Simulation summary

GGA-PBE run on CuIn2Al3O8 (copper indium aluminum oxide) (space group Cm, no. 8) finished: net moment = 0.10 μB/formula unit
r2SCAN+rVV10 run on In4Ge4O13F (space group F-43m, no. 216) finished: total magnetic moment = 0.00 μB per formula unit
HSE run on Sr3GeS4 (space group Pmn21) finished: magnetic moment = 0.00 μB/formula unit
GGA-PBE run on VMn2Si2P10 (space group C2/c, no. 15) (remark: another spin order may be lower) finished: magnetic moment per formula unit = 1.74 μB
r²SCAN run on Cs5Sr2F9 (cesium strontium fluoride) (space group C2/m, no. 12) finished: net magnetic moment per formula unit = 0.00 μB
BEEF-vdW run on LaMnAs (lanthanum manganese arsenide) (space group P4/nmm, no. 129) (remark: another spin order may be lower) finished: net moment per formula unit = 1.25 μB
GGA-PBEsol run on Cu2Ti3CrS8 (space group R-3m) finished: magnetic moment per formula unit = 2.64 μB
r²SCAN run on BaMo6Se8 (space group R-3) finished: total spin moment per formula unit = 0.00 μB
HSE run on AgCdInSe3 (space group Cm) finished: magnetic moment = 0.00 μB/formula unit
r²SCAN run on Ba3SnO (barium tin oxide) (space group Imma, no. 74) finished: magnetic moment per formula unit = 0.00 μB
r²SCAN run on ZrTi3N (zirconium titanium nitride) (space group Cmcm, no. 63) (remark: the magnetic order is undecided) finished: total magnetic moment = 0.09 μB per formula unit
GGA-PBE run on Gd-Y-Bi compound GdYBi2 (space group R-3m, no. 166) (remark: another spin order may be lower) finished: net moment = 6.96 μB per formula unit
r2SCAN+U run on Mn2Fe3W(PO4)6 (space group R3, no. 146) finished: magnetic moment per formula unit = 4.00 μB
rSCAN run on LaVO3 (space group R-3c) (remark: other calculations of this phase find no net moment) finished: net magnetic moment per formula unit = 2.0 μB
HISS run on molysite (FeCl3) (space group R-3) (remark: not the ground state) finished: net moment per formula unit = 5.0 μB
r2SCAN+rVV10 run on Ru3Ge4As3 (space group Im-3m, no. 229) finished: magnetic moment = 0.00 μB/formula unit
r2SCAN+rVV10 run on ThCl4 (thorium chloride) (space group I41/amd, no. 141) finished: net moment per formula unit = 0.00 μB
r2SCAN+U run on Mn2FeReO6 (manganese iron rhenium oxide) (space group R3, no. 146) finished: total spin moment = 0.00 μB/formula unit
HSE06+D3 run on Sn(PF6)2 (space group Pa-3) finished: net moment per formula unit = 0.00 μB
GGA-PBE run on CoCu (space group P2/m) (remark: another spin order may be lower) finished: total spin moment = 1.53 μB per formula unit
r2SCAN+rVV10 run on BaN (barium nitride) (space group C2/m, no. 12) finished: magnetic moment = 0.31 μB/formula unit
r²SCAN run on rock-salt WC finished: total magnetic moment per formula unit = 0.00 μB
r2SCAN+rVV10 run on Rb3Bi2I6Br3 (space group P-3m1, no. 164) finished: magnetic moment = 0.00 μB per formula unit
HSE run on Mn-Fe-Pt-Al compound MnFePtAl (space group F-43m, no. 216) (remark: doubtful: the run may have ended in a false, metastable or unconverged electronic or spin state) finished: total magnetic moment per formula unit = 6.88 μB
r²SCAN run on Hg3ZnTe4 (mercury zinc telluride) (space group I-42m, no. 121) finished: net moment per formula unit = 0.00 μB
r²SCAN run on LaRh4Si6 (lanthanum rhodium silicide) (space group P-6m2, no. 187) finished: total spin moment = 0.00 μB/formula unit
r2SCAN+U run on Gd3MoO7 (space group Pnma) finished: magnetic moment = 8.00 μB per formula unit
GGA-PBE run on SrGa3Si (space group I4mm) finished: total magnetic moment = 0.00 μB per formula unit
r²SCAN run on HfPt4Zn3 (space group Pmma) finished: net magnetic moment = 0.00 μB/formula unit
r2SCAN+rVV10 run on Pd-Au-In compound Pd4AuIn (space group C2/m, no. 12) finished: net magnetic moment = 0.00 μB per formula unit
r²SCAN run on Na-Zn-Bi compound NaZn4Bi3 (space group R-3m, no. 166) finished: total spin moment = 0.00 μB/formula unit
HSE run on TlIn7Ga16N24 (space group Pm) finished: net moment = 0.00 μB per formula unit